DFT results

hexagonal UCoGe (P63/mmc, No. 194) by r2SCAN meta-GGA => reflectivity (450 nm) 50 %, reflectivity (550 nm) 54 %, reflectivity (633 nm) 55 %, reflectivity (650 nm) 55 %